CsAgZrSe₂S (Cmcm, #63) was studied in DFT (r2SCAN), where its conventional cell volume equals 656.6 Å³ and its number of formula units Z equals 4.
Within hybrid DFT (HSE06), CdZn3S3Se (R3m) is found to have a conventional cell volume (hexagonal axes) of 529.9 Å³ and a number of formula units Z of 3.